{"formula": "CaF2-type CoSi2", "xc": "DFT-PBE", "cell volume V [Å³]": 155.7, "number of atoms in the cell": 12}
{"formula": "CdGaInO4", "sg": "No. 74", "xc": "DFT (LDA)", "cell volume V [Å³]": 347.6, "number of atoms in the cell": 28}
{"formula": "Cr3Se2S2", "sg": "C2/m", "xc": "DFT-r2SCAN", "cell volume V (Z = 2) [Å³]": 258.3}
{"formula": "KF3", "sg": "R-3m", "xc": "DFT-r2SCAN", "cell volume V (hexagonal axes, Z = 3) [Å³]": 255.5}
{"formula": "IrLaNSi", "sg": "No. 129", "xc": "DFT-r2SCAN", "cell volume V [Å³]": 132.6, "number of atoms in the cell": 8}
{"formula": "Au6Mg5Cu3", "sg": "Amm2", "xc": "PET-MAD-S 1.6 (machine-learned potential)", "cell volume V (Z = 2) [Å³]": 466.2}
{"formula": "Sc2LiAgTe4", "sg": "Ima2", "xc": "PET-MAD-S 1.6 (machine-learned potential)", "cell volume V (Z = 4) [Å³]": 860.2}
{"formula": "F5InZr", "sg": "No. 44", "xc": "vdW-DF", "cell volume V [Å³]": 321.1, "number of formula units Z": 2, "volume per atom [Å³]": 22.94}
{"formula": "Ag2S3Si", "sg": "No. 14", "xc": "DFT-r2SCAN", "cell volume V [Å³]": 515.5, "number of atoms in the cell": 24}
{"formula": "Al4Ga2LaPd", "sg": "No. 123", "xc": "PET-MAD-S 1.6 (machine-learned potential)", "cell volume V (Z = 1) [Å³]": 150.4}
{"formula": "CaPdGe2", "sg": "Immm", "xc": "DFT-r2SCAN", "cell volume V (32 atoms) [Å³]": 633.3}
{"formula": "ordered Ga0.5Al0.5As0.5Sb0.5", "sg": "No. 10", "xc": "PET-OMAD-S (machine-learned potential)", "cell volume V [Å³]": 210.9, "number of atoms in the cell": 8, "volume per atom [Å³]": 26.36}
{"formula": "CoMgSi", "sg": "No. 129", "xc": "DFT-r2SCAN", "cell volume V [Å³]": 86.70, "number of formula units Z": 2, "volume per atom [Å³]": 14.45}
{"formula": "Na2NiO2", "sg": "No. 36", "xc": "DFT-PBEsol", "cell volume V (Z = 4) [Å³]": 234.0}
{"formula": "Ag5CuO8Zn", "sg": "No. 71", "xc": "GAM", "cell volume V (30 atoms) [Å³]": 488.7}
{"formula": "AgCa2GaRh", "sg": "No. 44", "xc": "HISS", "cell volume V (Z = 2) [Å³]": 225.0, "volume per atom [Å³]": 22.50}